Calculated properties

Formula & Symmetry & Theory & Remark & Result \\
\hline
Np12Ir7 & R-3 & DFT (r2SCAN) & - & volume of the conventional unit cell (hexagonal axes) 1366 Å³; number of formula units Z 3; volume per atom 23.97 Å³ \\
hexagonal WNbCSn & P$\bar{6}$m2 & hybrid DFT (HSE06) & - & cell volume V (Z = 2) 121.2 Å³; volume per atom 15.15 Å³ \\
orthorhombic sodium rhenium nitride (Na$_3$ReN$_3$) & Cmcm & DFT (r2SCAN) & - & unit cell volume (28 atoms) 425.3 Å³ \\
monoclinic gadolinium hafnium tantalum nitride (Gd$_2$HfTaN$_4$) & P2/m & DFT-PBE & - & unit-cell volume (Z = 1) 103.2 Å³ \\
triclinic Sr$_2$B$_4$SnPbS$_{12}$ & P$\bar{1}$ & SevenNet-l3i5+D3(BJ) (machine-learned potential) & - & unit cell volume 448.3 Å³; number of formula units Z 1 \\
Hg3SeTe2 & P3m1 & Stillinger-Weber (force field) & - & unit cell volume (12 atoms) 381.3 Å³ \\
tetragonal intermetallic FeNi$_5$ & P4/mmm & MACE-MPA-0 (machine-learned potential) & - & volume of the unit cell (6 atoms) 66.64 Å³ \\
monoclinic rubidium silver mercury telluride (RbAgHgTe$_2$) & C2/m & DFT (r2SCAN) & - & unit cell volume (20 atoms) 716.1 Å³ \\
tetragonal sodium barium niobium oxide (NaBaNb$_2$O$_6$) & P4/mmm & DFT (LDA) & - & volume of the conventional unit cell 129.6 Å³; number of formula units Z 1 \\
monoclinic ZrSSe & C2/m & PBE+D3(BJ) & - & cell volume V (Z = 4) 277.9 Å³ \\
trigonal zirconium selenide (ZrSe$_2$) & P$\bar{3}$m1 & PBE+D3(BJ) & - & volume of the unit cell 72.95 Å³; number of atoms in the cell 3; volume per atom 24.32 Å³ \\
monoclinic Bi$_2$Si$_2$O$_7$ & C2 & DFT (r2SCAN) & - & cell volume V (Z = 2) 345.2 Å³; volume per atom 15.69 Å³ \\
tetragonal titanium silicide (Ti$_3$Si) & P4$_2$/n & CHGNet 0.3.0 (machine-learned potential) & - & cell volume V (Z = 8) 522.5 Å³ \\
tetragonal tin mercury sulfide (SnHgS$_2$) & P4/mmm & MACE-MPA-0 (machine-learned potential) & - & conventional cell volume (4 atoms) 93.30 Å³ \\
tetragonal intermetallic Mg$_7$In$_5$ & P4/mmm & DFT (r2SCAN) & - & volume of the unit cell (12 atoms) 271.0 Å³ \\
SrMnF6 & Fm-3m & r2SCAN+U & - & volume of the conventional unit cell 597.8 Å³; number of atoms in the cell 32 \\
monoclinic AgCu$_2$S$_2$O$_{10}$ & C2/m & PET-OMAD-S (machine-learned potential) & doubtful: a label or description may not fit the structure that was computed & conventional cell volume (30 atoms) 368.7 Å³ \\
tetragonal spinel LiZnNbO$_4$ & - & SevenNet-l3i5 (machine-learned potential) & - & cell volume V 323.4 Å³; number of atoms in the cell 28 \\
trigonal BiSI & P3m1 & HSE06+D3 & - & conventional cell volume (Z = 1) 100.2 Å³; volume per atom 33.40 Å³ \\
CsNaS & P4/nmm & DFT (r2SCAN) & - & unit cell volume 182.2 Å³; number of formula units Z 2 \\
hexagonal close-packed Zr & - & DFT-PBEsol & - & unit-cell volume 44.86 Å³; number of atoms in the cell 2 \\
tetragonal Co$_2$GeSi$_2$ & I4/mmm & MACE-MPA-0 (machine-learned potential) & - & unit cell volume (10 atoms) 139.9 Å³; volume per atom 13.99 Å³ \\
tetragonal tin germanide (SnGe) & I$\bar{4}$m2 & DFT (LDA) & - & cell volume 90.31 Å³; number of formula units Z 2 \\
Si2TiS3Se3 & P3m1 & optPBE-vdW & - & conventional cell volume (9 atoms) 189.4 Å³; volume per atom 21.04 Å³ \\
Ni6Ga4AlTl & I4/mmm & hybrid DFT (HSE06) & - & unit cell volume (24 atoms) 304.2 Å³ \\
monoclinic aluminum gallium oxide (AlGa$_3$O$_6$) & Cm & MACE-MPA-0 (machine-learned potential) & - & unit cell volume 213.2 Å³; number of atoms in the cell 20 \\
orthorhombic Li$_2$SiS$_3$ & Cmc2$_1$ & DFT (r2SCAN) & - & cell volume V (24 atoms) 469.7 Å³; volume per atom 19.57 Å³ \\
orthorhombic Na$_2$Co$_2$Ge$_2$O$_7$ & Ama2 & PBE+U & - & unit cell volume 722.8 Å³; number of formula units Z 4; volume per atom 13.90 Å³ \\
orthorhombic samarium gallium oxide (Sm$_3$GaO$_6$) & Cmc2$_1$ & hybrid DFT (HSE06) & - & volume of the conventional unit cell 569.2 Å³; number of formula units Z 4 \\
trigonal indium aluminum antimonide (InAlSb$_2$) & P3m1 & SCAN & - & conventional cell volume 127.7 Å³; number of formula units Z 1; volume per atom 31.93 Å³ \\
monoclinic HfSnS$_2$Se$_2$ & Pm & optB88-vdW & - & volume of the conventional unit cell 151.0 Å³; number of atoms in the cell 6; volume per atom 25.17 Å³ \\
monoclinic As$_3$Se$_4$ & C2/m & rVV10 & - & unit cell volume (14 atoms) 345.8 Å³ \\